DFT results

formula, space group, functional, peak n-type ZT at 600 K with the lattice thermal conductivity scaled from 300 K
Sr3LaBi3, No. 5, "derived from AMSET without the carriers' screening of phonons (r²SCAN's bands fitted to HSE06's, with spin-orbit coupling), and from the phonons' Boltzmann equation (r²SCAN+rVV10)", 0.54